Computed values

## LiBiSiO4 (Pnma), gap: HSE06, wavelength: 589, thickness: 500
an independent-particle absorption spectrum with spin-orbit coupling (r2SCAN, with HSE06's shift) results
calculated blueshift of the optical absorption onset from the electronic band gap, spin–orbit effects included: 0.20 eV
n(589 nm) with SOC: 2.07
optical birefringence at λ = 589 nm with spin-orbit interaction: 0.084